At the r2SCAN with HSE06 band edges level, the silicon vacancy in tetragonal SrMg3SiN4 (I4_1/a) (in the growth environment that most promotes this defect) shows a formation energy with Fermi level at valence band top (charge -3) of 12.07 eV and a formation energy with Fermi level at valence band top (charge -4) of 14.62 eV.
At the r2SCAN level, tetragonal Ag3Zn (I4/mmm) shows a resistivity times mean free path along worst axis of 8.72 ×10⁻¹⁶ Ω m².